| Formula | Symmetry | Method | Result |
|---|---|---|---|
| Cr7Ti5 | P-3m1, trigonal | r²SCAN | average net Bader charge per Ti atom 1.08 e; average net Bader charge per Cr atom -0.77 e |
| AlInSc3 | Cmcm, orthorhombic | r²SCAN | average net Bader charge per Sc atom 1.05 e; average net Bader charge per In atom -1.55 e; average net Bader charge per Al atom -1.17 e |
| BaLiTe2 | P4/nmm, tetragonal | r2SCAN+rVV10 | average net Bader charge per Li atom 0.87 e; average net Bader charge per Ba atom 1.37 e; average net Bader charge per Te atom -1.12 e |
| V2O4(SO4) | Pnma | r2SCAN+rVV10 | average net Bader charge per V atom 2.32 e; average net Bader charge per S atom 4.01 e; average net Bader charge per O atom -1.08 e |